DFT results

Crystal	Space group	Method	Result
NdP2Ru2	I4/mmm	DFT (r2SCAN)	cell volume 168.3 Å³; number of atoms in the cell 10
BaSmGe2	Cmcm	DFT (PBEsol)	cell volume 452.0 Å³; number of atoms in the cell 16; volume per atom 28.25 Å³
CoPdNi	C2/m	DFT (r2SCAN)	cell volume (12 atoms) 146.6 Å³
K<sub>2</sub>Ag<sub>2</sub>TiS<sub>4</sub>	C222	r²SCAN+rVV10	cell volume 442.6 Å³; number of formula units Z 2
NdMnSb2	P4/nmm	DFT (r2SCAN)	cell volume 205.3 Å³; number of formula units Z 2
LaSn<sub>2</sub>Sb	P4/mmm	TM	cell volume (4 atoms) 106.0 Å³
orthorhombic PdGe	-	rVV10	cell volume 137.3 Å³; number of formula units Z 4; volume per atom 17.16 Å³
Ba<sub>3</sub>MgN	Pm-3m	DFT (r2SCAN)	cell volume (5 atoms) 182.8 Å³
AgCN	R3m	HSE06+D3	cell volume (hexagonal axes, 9 atoms) 181.1 Å³; volume per atom 20.12 Å³
MgCdO2	R-3m	DFT (r2SCAN)	cell volume (hexagonal axes, 12 atoms) 134.2 Å³; volume per atom 11.18 Å³
MnRe<sub>3</sub>Ga<sub>4</sub>Si<sub>4</sub>	I4mm	GAM	cell volume (Z = 2) 310.8 Å³
CdAl<sub>4</sub>SbP<sub>3</sub>Se	Pm	hybrid DFT (HSE06)	cell volume (Z = 2) 468.8 Å³